Task: estimate the r2SCAN+rVV10 result for cubic CaTe(100) deposited on spinel ZnAl2S4(100).
Answer: W_sep 0.262 J m⁻², shortest nearest-neighbor distance across the interface 2.71 Å and interface dipole (ID) -0.759 eV

Q: What does r2SCAN+rVV10 give for hexagonal NiSb(10-11) deposited on trigonal Mg3Nb6O11(10-10), fit 2 (remark: this method failed a lab check: work of separation)?
A: The W_sep is 1.52 J m⁻².

Task: estimate the r2SCAN+rVV10 result for the Pt2Si(101)–Au(111) interface.
Answer: W_sep 2.28 J m⁻², interfacial work of adhesion (bounded above by 2γ of the metal) 2.28 J m⁻², contact angle 30 ° and interfacial distance 2.21 Å

Task: estimate the r2SCAN+rVV10 result for CuPd(110) on BaO-ended BaSnO3(001) (cubic perovskite structure) (remark: this method failed a lab check: a work of adhesion's change between two substrates).
Answer: W_sep 0.86 J m⁻², interfacial work of adhesion (bounded above by 2γ of the metal) 0.86 J m⁻² and contact angle 124 °